When NbV2B6 [P6/mmm] is calculated with DFT (PBE), the volume is 8.3 A^3/atom.
When Be5O2N2 [P-4m2] is calculated with DFT (PBE), the volume is 7.0 A^3/atom.
We ran r2SCAN meta-GGA on NaLuOsH6 [F-43m] and found that its volume is 9.2 A^3/atom.
We ran DFT (PBEsol) on Sc3Co [Cmcm] and found that its volume is 19.5 A^3/atom.